DFT results

HSE06 + SOC run on Al0.875Ga0.125As0.875P0.125/GaAs heterojunction, (001) orientation, at the in-plane lattice constant of GaAs finished: electron barrier from the first layer into the second = -0.103 eV, hole barrier from the first layer into the second = -0.557 eV, calculated first layer's gap = 1.964 eV, calculated second layer's gap = 1.304 eV
HSE06 + SOC run on Zn0.4375Cd0.375Mg0.1875Se/InP heterojunction, (110) orientation, at the in-plane lattice constant of InP (remark: this method failed a lab check: barrier for electrons) finished: electron barrier from the first layer into the second = -0.097 eV
a dielectric-dependent hybrid + SOC run on NaTaO3/La0.5Y0.5GaO3 heterojunction, (001) orientation, at the in-plane lattice constant of SrTiO3 (remark: this method failed a lab check: barrier for electrons) finished: electron barrier from the first layer into the second = 1.622 eV
a dielectric-dependent hybrid + SOC run on β-Al1.5In0.25Ga0.25O3/β-Al0.75In0.25GaO3 heterojunction, (010) orientation, at the in-plane lattice constant of β-Al0.75In0.25GaO3 finished: electron barrier from the first layer into the second = -0.461 eV, calculated first layer's gap = 6.189 eV, calculated second layer's gap = 5.548 eV
a dielectric-dependent hybrid + SOC run on BiAl0.5Sc0.5O3/LaGaO3 heterojunction, (001) orientation, at the in-plane lattice constant of SrTiO3 (remark: this method failed a lab check: barrier for electrons) finished: electron barrier from the first layer into the second = 1.421 eV
HSE06 + SOC run on HgZnSe (Hg fraction 0.3125)/Cd0.8125Mg0.1875S0.8125Te0.1875 heterojunction, (001) orientation, at the in-plane lattice constant of InP finished: electron barrier from the first layer into the second = 0.314 eV, hole barrier from the first layer into the second = 0.328 eV, calculated first layer's gap = 1.212 eV, calculated second layer's gap = 1.854 eV
HSE06 + SOC run on ZnSe/ZnSSe (Se fraction 0.6875) heterojunction, (001) orientation, at the in-plane lattice constant of GaAs finished: electron barrier from the first layer into the second = 0.034 eV, hole barrier from the first layer into the second = 0.103 eV, calculated first layer's gap = 2.318 eV, calculated second layer's gap = 2.455 eV
HSE06 + SOC run on In0.875Ga0.125As/AlSb on GaSb(001) finished: electron barrier from the first layer into the second = 1.39 eV, hole barrier from the first layer into the second = -0.150 eV, calculated first layer's gap = 0.218 eV, calculated second layer's gap = 1.46 eV
HSE06 + SOC run on InAs/Al0.125Ga0.875As0.0625Sb0.9375 on GaSb(001) finished: electron barrier from the first layer into the second = 0.874 eV, hole barrier from the first layer into the second = -0.485 eV, calculated first layer's gap = 0.263 eV, calculated second layer's gap = 0.652 eV
HSE06 + SOC run on In0.8125Al0.1875As0.875Sb0.125/GaSb heterojunction, (001) orientation, at the in-plane lattice constant of GaSb finished: electron barrier from the first layer into the second = 0.682 eV, hole barrier from the first layer into the second = -0.540 eV, calculated first layer's gap = 0.447 eV, calculated second layer's gap = 0.589 eV
HSE06 + SOC run on Hg0.3125Mg0.6875S/Hg0.125Mg0.875S on GaAs(110) finished: electron barrier from the first layer into the second = 0.451 eV, hole barrier from the first layer into the second = 0.381 eV, calculated first layer's gap = 2.590 eV, calculated second layer's gap = 3.422 eV
a dielectric-dependent hybrid + SOC run on Ca0.5Pb0.5SnO3/La0.5Bi0.5InO3 heterojunction, (001) orientation, at the in-plane lattice constant of La0.5Bi0.5InO3 (remark: this method failed a lab check: barrier for electrons) finished: electron barrier from the first layer into the second = 0.884 eV
HSE06 + SOC run on AlPSb (Sb fraction 0.3125)/Al0.6875Ga0.3125P0.625Sb0.375 heterojunction, (001) orientation, at the in-plane lattice constant of In0.625Al0.375P finished: electron barrier from the first layer into the second = 0.190 eV, hole barrier from the first layer into the second = -0.171 eV, calculated first layer's gap = 1.413 eV, calculated second layer's gap = 1.432 eV
HSE06 + SOC run on GaAsSb (Sb fraction 0.25)/InGaAs (In fraction 0.8125) heterojunction, (001) orientation, at the in-plane lattice constant of InP finished: electron barrier from the first layer into the second = -0.385 eV, hole barrier from the first layer into the second = 0.206 eV, calculated first layer's gap = 0.600 eV, calculated second layer's gap = 0.421 eV
HSE06 + SOC run on GaAs/Al0.3125Ga0.6875As0.3125P0.6875 heterojunction, (001) orientation, at the in-plane lattice constant of GaAs finished: electron barrier from the first layer into the second = 0.121 eV, hole barrier from the first layer into the second = 0.368 eV, calculated first layer's gap = 1.30 eV, calculated second layer's gap = 1.79 eV
HSE06 + SOC run on InAs/Cd0.75Mg0.25Se on InAs(110) (remark: this method failed a lab check: barrier for electrons) finished: electron barrier from the first layer into the second = 0.529 eV
HSE06 + SOC run on Si0.96875Sn0.03125/Si0.75Ge0.25 on Si0.75Ge0.25(001) finished: electron barrier from the first layer into the second = 0.133 eV, hole barrier from the first layer into the second = -0.095 eV, calculated first layer's gap = 0.982 eV, calculated second layer's gap = 1.020 eV
HSE06 + SOC run on InGaSb (In fraction 0.3125)/In0.5Al0.5As0.875Sb0.125 heterojunction, (110) orientation, at the in-plane lattice constant of GaSb finished: electron barrier from the first layer into the second = -0.440 eV, hole barrier from the first layer into the second = 0.725 eV, calculated first layer's gap = 0.406 eV, calculated second layer's gap = 0.691 eV
HSE06 + SOC run on AlGaN (Al fraction 0.9375)/AlGaN (Al fraction 0.375) heterojunction, (0001) orientation, at the in-plane lattice constant of GaN finished: electron barrier from the first layer into the second = -0.808 eV, calculated first layer's gap = 4.930 eV, calculated second layer's gap = 3.881 eV
HSE06 + SOC run on GaAsSb (Sb fraction 0.375)/InAlAs (In fraction 0.5) heterojunction, (001) orientation, at the in-plane lattice constant of In0.375Al0.625As finished: electron barrier from the first layer into the second = 0.0954 eV, hole barrier from the first layer into the second = 0.606 eV, calculated first layer's gap = 0.766 eV, calculated second layer's gap = 1.47 eV
a dielectric-dependent hybrid + SOC run on Ba0.5Pb0.5Hf0.75Ge0.25O3/CaHf0.75Sn0.25O3 heterojunction, (001) orientation, at the in-plane lattice constant of KTa0.75Nb0.25O3 (remark: this method failed a lab check: barrier for electrons) finished: electron barrier from the first layer into the second = 1.573 eV
HSE06 + SOC run on AlAs0.5625Sb0.4375/In0.375Al0.625As on InP(001) finished: electron barrier from the first layer into the second = -0.163 eV, hole barrier from the first layer into the second = 0.222 eV, calculated first layer's gap = 1.553 eV, calculated second layer's gap = 1.611 eV
HSE06 + SOC run on MgSTe (Te fraction 0.5625)/Hg0.1875Mg0.8125S0.4375Te0.5625 heterojunction, (001) orientation, at the in-plane lattice constant of MgSe0.625Te0.375 finished: electron barrier from the first layer into the second = -0.768 eV, hole barrier from the first layer into the second = -0.086 eV, calculated first layer's gap = 2.884 eV, calculated second layer's gap = 2.031 eV
HSE06 + SOC run on In0.8125Al0.1875As0.625P0.375/InAs heterojunction, (001) orientation, at the in-plane lattice constant of InP finished: electron barrier from the first layer into the second = -0.449 eV, hole barrier from the first layer into the second = -0.341 eV, calculated first layer's gap = 1.108 eV, calculated second layer's gap = 0.319 eV
a dielectric-dependent hybrid + SOC run on Ba0.5Sr0.5ZrO3/Ba0.5Sr0.5HfO3 heterojunction, (001) orientation, at the in-plane lattice constant of BaSnO3 (remark: this method failed a lab check: barrier for electrons) finished: electron barrier from the first layer into the second = 0.481 eV
HSE06 + SOC run on In0.125Ga0.875P0.9375Sb0.0625/In0.375Ga0.625P on AlAs0.4375P0.5625(001) finished: electron barrier from the first layer into the second = 0.005 eV, hole barrier from the first layer into the second = 0.156 eV, calculated first layer's gap = 1.934 eV, calculated second layer's gap = 2.095 eV
HSE06 + SOC run on AlGaSb (Al fraction 0.625)/GaSb heterojunction, (001) orientation, at the in-plane lattice constant of InAs finished: electron barrier from the first layer into the second = -0.398 eV, hole barrier from the first layer into the second = -0.273 eV, calculated first layer's gap = 1.282 eV, calculated second layer's gap = 0.610 eV
HSE06 + SOC run on In0.25Ga0.75As0.0625P0.9375/AlAsP (P fraction 0.6875) heterojunction, (001) orientation, at the in-plane lattice constant of GaP finished: electron barrier from the first layer into the second = -0.508 eV, hole barrier from the first layer into the second = 0.486 eV, calculated first layer's gap = 1.964 eV, calculated second layer's gap = 1.942 eV
HSE06 + SOC run on InAlP (In fraction 0.25)/GaAs0.5625P0.3125Sb0.125 heterojunction, (001) orientation, at the in-plane lattice constant of GaAs finished: electron barrier from the first layer into the second = 0.223 eV, hole barrier from the first layer into the second = -0.918 eV, calculated first layer's gap = 2.049 eV, calculated second layer's gap = 1.354 eV
HSE06 + SOC run on MgSSe (Se fraction 0.625)/CdSSe (Se fraction 0.375) heterojunction, (110) orientation, at the in-plane lattice constant of InP finished: electron barrier from the first layer into the second = -1.204 eV, hole barrier from the first layer into the second = -0.681 eV, calculated first layer's gap = 3.640 eV, calculated second layer's gap = 1.755 eV
HSE06 + SOC run on AlAs0.5P0.375Sb0.125/GaAs0.875P0.125 on GaAs(001) finished: electron barrier from the first layer into the second = 0.100 eV, hole barrier from the first layer into the second = -0.328 eV, calculated first layer's gap = 1.629 eV, calculated second layer's gap = 1.401 eV
HSE06 + SOC run on Si0.5Ge0.375Sn0.125/SiGe (Ge fraction 0.5625) heterojunction, (001) orientation, at the in-plane lattice constant of Ge finished: electron barrier from the first layer into the second = -0.110 eV, hole barrier from the first layer into the second = -0.00361 eV, calculated first layer's gap = 0.813 eV, calculated second layer's gap = 0.699 eV